First-principles data

Ba2MgMoN4 in P3121, no. 152, gap: HSE06; the Bethe-Salpeter equation (on r²SCAN's bands, from HSE06's gap); optical gap (first bright exciton, based on the HSE06 fundamental gap): 2.88 eV
Ba2HfSnO6 in P4/mmm, no. 123, gap: HSE06; the Bethe-Salpeter equation (on r²SCAN's bands, from HSE06's gap); optical gap (first bright exciton, based on the HSE06 fundamental gap): 5.10 eV